First-principles data

When Cu5NiSb2 (space group No. 139) is calculated with GGA-PBEsol, the volume of the unit cell is 221.4 Å³ and the number of formula units Z is 2.

We ran r²SCAN+rVV10 on K3Ti2O4F3 (space group No. 42) and found that its cell volume V (Z = 4) is 646.6 Å³.

When MgAl2Se4 (space group Pnma) is calculated with r²SCAN+rVV10, the unit cell volume is 624.4 Å³, the number of atoms in the cell is 28 and the volume per atom is 22.30 Å³.

When RbLiCrO4 (space group No. 159) is calculated with HSE, the unit cell volume is 234.3 Å³, the number of atoms in the cell is 14 and the volume per atom is 16.74 Å³.

We ran DFT-LDA on PoGa2Se4 (space group No. 87) and found that its volume of the unit cell is 353.7 Å³ and its number of atoms in the cell is 14.

We ran GGA-PBEsol on CaLi2Zn2 (space group No. 139) and found that its cell volume V (10 atoms) is 196.5 Å³.

When InGa2BN4 (space group No. 160) is calculated with GFN1-xTB (tight binding), the unit-cell volume (hexagonal axes) is 284.7 Å³ and the number of formula units Z is 3.

When Sc2PbHfO6 (space group P4/mmm) is calculated with SevenNet-0 (machine-learned potential), the cell volume V (Z = 1) is 129.0 Å³.